## Zr3Sb4 in I4/mmm, Si substituting for Sb (next to 4 Sb and 6 Zr), 25% Si
HSE06 hybrid DFT results
near-Fermi-level density of states (DOS, window half-width ≈ 0.4 eV): 0.404 states/eV per atom